Calculated properties

At the DFT-HSE06 level, ordered PbS0.5Se0.5 [I41/amd, no. 141] shows a volume of the unit cell of 447.1 Å³ and a number of atoms in the cell of 16.
According to DFT-HSE06, double perovskite strontium aluminum tantalate has a volume of the conventional unit cell (Z = 4) of 471.8 Å³.
At the DFT-PBE level, P2MoO8 [Pnnm, no. 58] shows a unit cell volume of 306.8 Å³ and a number of formula units Z of 2.
According to DFT-HSE06, Ga5N3As2 [C2, no. 5] has a volume of the unit cell (Z = 2) of 302.4 Å³.
At the OFR2 level, VMnPd6 [P4/mmm, no. 123] shows a cell volume (Z = 1) of 114.0 Å³ and a volume per atom of 14.25 Å³.
At the SevenNet-l3i5 (machine-learned potential) level, Mn3B4 [Immm, no. 71] shows a unit cell volume (14 atoms) of 112.5 Å³ and a volume per atom of 8.037 Å³.
According to PET-MAD-S 1.6 (machine-learned potential), ordered Cd0.5Hg0.5S [P4/mmm, no. 123] has a cell volume V (4 atoms) of 82.74 Å³.
At the r2SCAN+D4 level, Bi2NbO5Cl [P-1, no. 2] shows a unit cell volume of 276.5 Å³ and a number of atoms in the cell of 18.
According to DFT-PBEsol, Cd3PbSTe3 [P3m1, no. 156] has a unit cell volume of 271.5 Å³ and a number of atoms in the cell of 8.
At the DFT-r2SCAN level, silver oxide [Cmcm, no. 63] shows a cell volume V of 188.9 Å³ and a number of atoms in the cell of 12.
According to PET-OMAD-S (machine-learned potential), Ca3Y2LuRh6 [Cmmm, no. 65] has a unit cell volume (24 atoms) of 458.2 Å³.
According to DFT-r2SCAN, CaMgPuN3 [P21/m, no. 11] has a volume of the unit cell of 160.1 Å³ and a number of atoms in the cell of 12.